Computed values

Ta2Te3 [C2/m] by r2SCAN+rVV10 => reflectance at 450 nm 35 %, reflectance at 550 nm 40 %, reflectance at 633 nm 41 %, reflectance at 650 nm 40 %
monoclinic AsP3O9 [Cc] by r²SCAN => elastic stiffness C11 94.7 GPa, elastic stiffness C12 28.7 GPa, elastic stiffness C13 11.3 GPa, elastic stiffness C22 108 GPa, elastic stiffness C23 24.6 GPa, elastic stiffness C33 36.8 GPa
monoclinic ordered Ba0.5Sr0.5Au2AgZn2 [C2/m] by r²SCAN => lowest optical phonon frequency at Γ (imaginary shown as negative) 43.00 cm^-1
rhombohedral Ir2Li6Ge [R-3m], 193Ir Mössbauer parameters by r²SCAN => Ir isomer shift δ (vs. Ir metal) 1.30 mm/s